monoclinic Y4N2Te3 (space group P2_1/c, monoclinic) was studied in r2SCAN+rVV10, where its energy above hull equals 1 meV/atom, its cohesive energy equals 5.67 eV/atom, its density equals 5.48 g/cm³ and its formation energy with spin-orbit coupling equals -1.838 eV/atom.
CsSrNpBr6 (space group P-31c) was studied in r2SCAN+U, where its energy above hull equals 32 meV/atom and its density equals 3.79 g/cm³.
Within r2SCAN+rVV10, orthorhombic Rb2NiS2 (space group Immm, orthorhombic) is found to have an energy above hull of 3 meV/atom, a cohesive energy of 3.56 eV/atom and a density of 4.01 g/cm³.
Within r2SCAN+rVV10, InGa2Br8 (space group C2/m) is found to have an energy above hull of 62 meV/atom, a cohesive energy of 2.74 eV/atom and a density of 4.14 g/cm³.
trigonal RbHgScCl6 (space group P-31c, trigonal) was studied in r2SCAN+rVV10, where its energy above hull equals 43 meV/atom, its cohesive energy equals 3.42 eV/atom, its density equals 3.29 g/cm³ and its formation energy with spin-orbit coupling equals -1.900 eV/atom.
Within r2SCAN, rhombohedral Sr3SeO6 (space group R-3, rhombohedral) is found to have an energy above hull of 30 meV/atom, a cohesive energy of 4.78 eV/atom and a density of 5.25 g/cm³.
Experiment gives BaAmO3 (Pm-3m) a formation enthalpy of -1544.6 kJ/mol, or -3.2017 eV/atom (298.15 K). Within r2SCAN, monoclinic BaAmO3 (space group C2/c, monoclinic) is found to have an energy above hull of 0.0 meV/atom, a cohesive energy of 5.65 eV/atom, a density of 8.51 g/cm³ and a formation energy with spin-orbit coupling of -3.163 eV/atom.
Within r2SCAN+U+rVV10, cubic Rb4Mn3SnCl12 (space group Im-3m, cubic) is found to have an energy above hull of 28 meV/atom, a density of 3.19 g/cm³ and a formation energy with spin-orbit coupling of -1.827 eV/atom.